Rb$_2$NaMoF$_6$ (111) [Fm$\bar{3}$m, No. 225], terminated by half a layer of Na over RbF$_3$ | r2SCAN+U | surface energy γ 0.50 J/m2
Ni$_8$Sb (100) [I4/mmm, No. 139], 11.3 Å film | HSE12s (remark: doubtful: it includes the strain energy of another functional's geometry) | surface energy γ 0.11 J/m2
Rb4MnCl6 [R-3c], (01-12) surface | r2SCAN+U+rVV10 | surface energy γ 0.33 J/m2
IrCu$_2$Ga$_7$ (101) [P4/mnc, No. 128] | DFT-r2SCAN | surface energy γ 0.98 J/m2
Ir2Si2Tb(101) surface [I4/mmm], terminated by half a layer of Tb, with Ir beneath | DFT-r2SCAN | surface energy γ 2.23 J/m2
ε-silver vanadium oxide (100) | DFT-r2SCAN | surface energy γ 0.30 J/m2
Lu$_2$MgNi$_9$ (10$\bar{1}$4) [R3m, No. 160] | DFT-r2SCAN | surface energy γ 2.07 J/m2
V$_2$MnFe$_6$Al$_3$ (010) [Immm, No. 71] | DFT-r2SCAN (remark: may be polar) | surface energy γ 2.66 J/m2
HfRuB$_2$ (201) [Pnma, No. 62] | DFT-r2SCAN | surface energy γ 2.77 J/m2
Ca$_3$NiIn$_3$Ge$_2$ (10$\bar{1}$0) [P$\bar{6}$2m, No. 189], 6.3 Å film | DFT-HSE06 (remark: doubtful: it includes the strain energy of another functional's geometry) | surface energy γ 1.03 J/m2
ordered Ta$_{0.5}$Nb$_{0.5}$W (110) [P4/mmm, No. 123], 4.5 Å film | PET-OMAD-S (machine-learned potential) | surface energy γ 2.89 J/m2
Mn3Co2 [C2/c], (001) surface, 5.8 Å film | DFT-PBEsol (remark: doubtful) | surface energy γ 3.79 J/m2
Cs$_3$SiF$_7$ (100) [P4/mbm, No. 127] | DFT-r2SCAN | surface energy γ 0.19 J/m2
Ni$_4$TiGeO$_8$ (311) [F$\bar{4}$3m, No. 216] | DFT-r2SCAN (remark: may be polar) | surface energy γ 1.74 J/m2
Y$_4$Ge$_3$ (310) [I$\bar{4}$3d, No. 220] | DFT-r2SCAN | surface energy γ 1.34 J/m2
Sr$_3$MoO$_6$ (01$\bar{1}$2) [R$\bar{3}$, No. 148], terminated by Sr over 2 O and Sr | DFT-r2SCAN | surface energy γ 0.90 J/m2